Calculated properties

MgAl2Se2S2 [R-3m, no. 166]
functional: r2SCAN+rVV10
shear modulus: 21.3 GPa
Young's modulus: 54.0 GPa
Poisson ratio: 0.26
density: 3.18 g/cm³
hydrostatic bulk modulus: 34.4 GPa
universal anisotropy index: 1.9

MoBr4Cl [P-1, no. 2]
functional: r2SCAN+U+rVV10
shear modulus: 8 GPa
Young's modulus: 21 GPa

FeB-type titanium monoboride
functional: r²SCAN
shear modulus: 202 GPa
Young's modulus: 462 GPa
experimental value: Young's modulus = 467 GPa

C16H10CdCl2N10S2 [P-1]
functional: r2SCAN+rVV10
shear modulus: 5.7 GPa
Young's modulus: 15.0 GPa
Poisson ratio: 0.31
density: 1.92 g/cm³
hydrostatic bulk modulus: 11.0 GPa
universal anisotropy index: 11

A15 trimolybdenum silicide
functional: r²SCAN
shear modulus: 141 GPa
Young's modulus: 360 GPa
experimental value: Young's modulus = 304.11 GPa

niobium tungsten boride Nb3WB4 [Pm, no. 6]
functional: r²SCAN
shear modulus: 211 GPa
Young's modulus: 510 GPa
Poisson ratio: 0.21
density: 9.44 g/cm³
hydrostatic bulk modulus: 293 GPa
universal anisotropy index: 0.08

K2HgO2 [I4/mmm]
functional: r²SCAN
shear modulus: 15.7 GPa
Young's modulus: 40.8 GPa
Poisson ratio: 0.30
density: 4.87 g/cm³
hydrostatic bulk modulus: 31.5 GPa
universal anisotropy index: 1.3

tantalum iron boride Ta2FeB2 [P4/mbm, no. 127]
functional: r²SCAN
shear modulus: 182 GPa
Young's modulus: 447 GPa

Sc4Ru2RhGa intermetallic [R-3m, no. 166]
functional: r²SCAN
shear modulus: 48.7 GPa
Young's modulus: 130 GPa
Poisson ratio: 0.34
density: 6.83 g/cm³
hydrostatic bulk modulus: 135 GPa
universal anisotropy index: 0.37

thallium gallium arsenide TlGa3As4 [I-42m, no. 121]
functional: r²SCAN
shear modulus: 39 GPa
Young's modulus: 98 GPa

Pb2Bi2O2S3 [C2/m, no. 12]
functional: r2SCAN+rVV10
shear modulus: 24 GPa
Young's modulus: 63 GPa

Fe3(AsO4)2(O2)4 [P1, no. 1]
functional: r2SCAN+U
shear modulus: 19.2 GPa
Young's modulus: 49.9 GPa
Poisson ratio: 0.30
density: 3.35 g/cm³
hydrostatic bulk modulus: 37.8 GPa
universal anisotropy index: 2.2